Simulation summary

compound & space group & case & method & result \\
\hline
3R-MoSe2 & - & -2% uniaxial strain parallel to [0001] & rev-vdW-DF2 & average volume per atom 20 A^3/atom \\
Y3Mg3PdZn2 & P-62m, no. 189 & - & r²SCAN & imaginary part of the interband dielectric function at 0.5 eV 70; imaginary part of the interband dielectric function at 0.75 eV 39; imaginary part of the interband dielectric function at 1 eV 30; imaginary part of the interband dielectric function at 1.25 eV 19; imaginary part of the interband dielectric function at 1.5 eV 20; imaginary part of the interband dielectric function at 2 eV 19 \\
Rb2SnAs2S6 & P-3, no. 147 & - & r²SCAN+rVV10 & energy above the convex hull 0.0 meV per atom; atomization energy per atom 3.45 eV per atom; crystal density 3.59 g/cm³; ΔE_f with SOC -0.748 eV per atom \\
CaPtSi & P213, no. 198 & - & r²SCAN & average volume per atom 21 A^3/atom \\